Calculations on Mg<sub>8</sub>ZnN<sub>6</sub> in P6<sub>3</sub>/mcm with AMSET without the carriers' screening of phonons (r²SCAN's bands fitted to HSE06's, with spin-orbit coupling) yield a share of polar phonons in the pure crystal's scattering of electrons at 600 K of 100 %, a ratio of the best axis's peak power factor with electrons at 600 K by AMSET to the worst axis's at that doping of 1.2, a peak power factor with electrons at 600 K by AMSET along the best axis of 3.0 μW/(cm K²), a conductivity with 10¹⁹ electrons per cm³ at 600 K by AMSET of 82 S/cm and a mobility with 10¹⁹ electrons per cm³ at 600 K by AMSET of 51 cm²/(V s).
Calculations on Ba6SbTe2Br3 in C2/m with r²SCAN+rVV10 yield a calculated band gap with spin-orbit coupling of 0.00 eV.
With r2SCAN, we obtain for Zr<sub>7</sub>SnO<sub>16</sub> in P-1 a density of 5.94 g/cm³, an energy above competing phases of 22 meV/atom and a cohesive energy of 7.18 eV/atom.
Calculations on Y<sub>3</sub>Ag<sub>2</sub>In<sub>9</sub> in Immm with r2SCAN yield a mean Bader charge (Y) of 1.55 e, a mean Bader charge (Ag) of -0.61 e and a mean Bader charge (In) of -0.38 e.